{"compound": "Li4Cu3AcF12", "space_group": "Im-3", "method": "r2SCAN+U", "electrons per atom (filled shells, F 2p)": 5.7, "band centre from the Fermi level (filled shells, F 2p) [eV]": -5.74}
{"compound": "F9HgK3Mg2", "space_group": "P-3m1", "method": "r2SCAN", "electrons per atom (filled shells, K 3p)": 6.0, "band centre from the valence band top (filled shells, K 3p) [eV]": -10.54, "electrons per atom (filled shells, Hg 5d)": 9.9, "band centre from the valence band top (filled shells, Hg 5d) [eV]": -3.49, "electrons per atom (filled shells, F 2p)": 5.8, "band centre from the valence band top (filled shells, F 2p) [eV]": -1.99}
{"compound": "Fe2MnRu", "space_group": "F-43m", "method": "r2SCAN", "electrons per atom (filled shells, Mn 3d)": 5.6, "band centre from the Fermi level (filled shells, Mn 3d) [eV]": -2.60, "electrons per atom (filled shells, Fe 3d)": 6.6, "band centre from the Fermi level (filled shells, Fe 3d) [eV]": -2.85, "electrons per atom (filled shells, Ru 4d)": 7.5, "band centre from the Fermi level (filled shells, Ru 4d) [eV]": -2.84}
{"compound": "V2IrSi2", "space_group": "P4/mbm", "method": "r2SCAN", "electrons per atom (filled shells, V 3d)": 4.0, "band centre from the Fermi level (filled shells, V 3d) [eV]": -2.00, "electrons per atom (filled shells, Ir 5d)": 8.1, "band centre from the Fermi level (filled shells, Ir 5d) [eV]": -3.83, "electrons per atom (filled shells, Si 3p)": 3.0, "band centre from the Fermi level (filled shells, Si 3p) [eV]": -4.57}